First-principles data

Compound  Symmetry  Method  DMFT mass enhancement 1/Z  γ per formula unit (DMFT) [mJ/(mol K²)]  DMFT instantaneous local magnetic moment [μB]  Local magnetic moment at long times in dynamical mean-field theory [μB]  gap in the paramagnetic DMFT spectral function [eV]
Ti3ON3  No. 217  PBEsol+DMFT at 600 K, paramagnetic  1.12  4.4  1.32  0.05  0.0